Crystal	Symmetry	Functional	Inverse range of the screening [Å⁻¹]
Ti3SeS5	Pmn21	a fit to the RPA's screening (on r2SCAN's bands)	1.29
Cd5SeS4	R3m	a fit to the RPA's screening (on r2SCAN's bands)	1.21
Bi2O3	R3	a fit to the RPA's screening (on r2SCAN's bands)	1.21
KCu2NbSe4	Ama2	a fit to the RPA's screening (on r2SCAN's bands)	1.21
ordered Ga0.5Al0.5Sb	I-42d	a fit to the RPA's screening (on r2SCAN's bands)	1.13